VPS4 in C2/m; HSE06 hybrid DFT; calculated layer band gap: 1.05 eV
TlCuSe in #129; r2SCAN+rVV10; calculated layer band gap: 0.93 eV; calculated layer least direct gap: 1.11 eV; calculated layer band gap with spin-orbit coupling: 0.88 eV
NaAlGeSe3 in #11; r2SCAN+rVV10; calculated layer band gap: 2.04 eV; calculated layer least direct gap: 2.07 eV
MnSn2F6 in #164; HSE06 hybrid DFT; calculated layer band gap: 4.43 eV
copper(III) fluoride (CuF3) in #12; HSE06 hybrid DFT; calculated layer band gap: 3.82 eV
Ta2VF12 in #2; r2SCAN+U+rVV10; calculated layer band gap: 2.17 eV; calculated layer least direct gap within one spin: 2.22 eV; calculated layer band gap with spin-orbit coupling: 2.05 eV
TiTeSe in #10; r2SCAN+rVV10; calculated layer band gap: 0.00 eV
TaNb2Te6 in C2/m; r2SCAN+rVV10; calculated layer band gap: 0.00 eV
Cu2ZrS3 in #11; r2SCAN+rVV10; calculated layer band gap: 0.81 eV; calculated layer least direct gap: 0.84 eV
Nb3SIBr3Cl3 in #156; r2SCAN+rVV10; calculated layer band gap: 1.10 eV
LiAlP2S6 in #15; HSE06 hybrid DFT; calculated layer band gap: 3.94 eV
InVTe2O8 in #14; HSE06 hybrid DFT; calculated layer band gap: 4.68 eV
ZrTeSeS in #11; HSE06 hybrid DFT; calculated layer band gap: 0.49 eV
LaGdO2I2 in #99; HSE06 hybrid DFT; calculated layer band gap: 4.66 eV